r²SCAN+U shifted to the HSE06 gap predicts that Mo1 O8 P2 Pb1 (C2/c) has a calculated onset above band gap of 0.02 eV, an onset of direct absorption at 10 per μm of 1.92 eV and an efficiency of an ideal solar cell 0.5 μm thick by direct absorption of 20.8 %.

r²SCAN shifted to the HSE06 gap gives Bi2 Br1 Ho1 O4 (P4/mmm) (remark: 4f levels left out) a calculated onset above band gap of 0.74 eV, an onset of direct absorption at 10 per μm of 4.33 eV, a direct absorption at 589 nm of 0.00 per μm and an efficiency of an ideal solar cell 0.5 μm thick by direct absorption of 3.3 %.

r²SCAN+rVV10 shifted to the HSE06 gap predicts that Ag1 Br6 Tc1 Tl1 (P312) has a calculated onset above band gap of 0.10 eV, an onset of direct absorption at 10 per μm of 2.03 eV, a direct absorption at 589 nm of 12 per μm and an efficiency of an ideal solar cell 0.5 μm thick by direct absorption of 23.9 %.

r²SCAN+rVV10 shifted to the HSE06 gap gives K2UCl8 (C2/m) a calculated onset above band gap of 0.40 eV, an onset of direct absorption at 10 per μm of 1.96 eV, a direct absorption at 589 nm of 14 per μm and an efficiency of an ideal solar cell 0.5 μm thick by direct absorption of 21.3 %.